We ran r2SCAN+rVV10 on Ag3AsSe4 (Pmn21) and found that its volume of the unit cell is 393.4 Å³ and its number of formula units Z is 2.